First-principles data

| crystal | space group | case | functional | remark | result | experimental value |
|---|---|---|---|---|---|---|
| trigonal BaCoTeO6 | #149 | - | Boltzmann equation in r2SCAN | without scattering by spins | r2SCAN Boltzmann-transport lattice thermal conductivity anisotropy (highest/lowest direction) at room temperature 1.40; lowest directional κL at room temperature (r2SCAN, phonon BTE) 2.14 W m⁻¹ K⁻¹; r2SCAN direction-averaged lattice thermal conductivity κL at room temperature 2.71 W m⁻¹ K⁻¹ | - |
| Sm2SiO4Te | P21/c | - | r²SCAN | - | enthalpy of formation -3.17 eV per atom | - |
| rhombohedral In4Al2P3As3 | #146 | V(P)^{0} defect, 24-atom cell | SOGGA | - | calculated electronic gap between occupied and empty levels 0.000 eV | - |
| TaRuPt2 | P4/mmm | - | r²SCAN | - | minimum Pt–Pt interatomic distance 2.73 Å; closest Ta–Ru contact distance 2.73 Å | - |
| rutile SnO2 | - | - | GGA-PBE | - | high-frequency relative permittivity 4.85 | electronic permittivity = 4 (rutile, directional average) |
| rhombohedral W2CoAl3 | #166 | - | PBEsol+DMFT | - | largest persistent d-electron local moment in the paramagnet 0.104 μB; largest instantaneous d-shell moment m_inst 1.343 μB; mass enhancement factor 1.170 | - |
| tetragonal BaTa2Nb2O6 | #123 | - | r²SCAN | - | ε1 at 633 nm 8.9; imaginary dielectric function ε2(633 nm) 8.5 | - |
| monoclinic YbNbO4 | - | - | r²SCAN | - | second-order elastic constant C44 52.8 GPa; second-order elastic constant C55 94.7 GPa; second-order elastic constant C66 59.4 GPa; second-order elastic constant C15 23.3 GPa; second-order elastic constant C25 -5.3 GPa; second-order elastic constant C35 -26.7 GPa | - |
| hafnon (HfSiO4) | - | Al(Hf) defect | r2SCAN with HSE06 band edges | - | acceptor level (-1/0) above Ev 1.35 eV; acceptor level (-1/0) below Ec 5.90 eV | - |
| tetragonal La2MgPd4Sn3 | #115 | - | r²SCAN | - | small-sphere absorption in water over the 400–700 nm range 24 μm²/μm³; small-sphere absorption in water over the 700–1350 nm range 7.7 μm²/μm³ | - |
| tetragonal Cs3ReH8 | #121 | - | r²SCAN | - | Cs 5p PDOS per atom integrated over occupied states 6.0; cesium 5p band centre (filled states only, valence band top at zero) -9.88 eV; Re 5d PDOS per atom integrated over occupied states 6.3; rhenium 5d band centre (filled states only, valence band top at zero) -2.74 eV; H 1s PDOS per atom integrated over occupied states 1.3; hydrogen 1s band centre (filled states only, valence band top at zero) -3.69 eV | - |
| hexagonal AlN | #186 | N-vacancy-assisted migration of N-site S, wurtzite, +2 charge state | r²SCAN | The guest and the vacancy have formal charges of one sign, so they may repel, and be kept together only by the definition | barrier to migration along the (0 0 1) plane 4.79 eV; highest transition-state energy among solute hops 4.07 eV; upper bound to the energy barrier for migration in three dimensions 4.85 eV | - |